| Crystal | Space group | Case | Method | Seebeck coefficient at 600 K (doping 1e+18 per cm³) [μV/K] | Seebeck coefficient at 600 K (doping 1e+19 per cm³) [μV/K] | Seebeck coefficient at 600 K (doping 1e+20 per cm³) [μV/K] | Seebeck coefficient at 600 K (doping 1e+21 per cm³) [μV/K] |
|---|---|---|---|---|---|---|---|
| Ca2O5Te | C2/c | electrons | r²SCAN + spin-orbit coupling | -511 | -315 | -139 | -40 |
| Ag2BaF2S2Sr | P4mm | holes | HSE06 + spin-orbit coupling | 697 | 499 | 301 | 108 |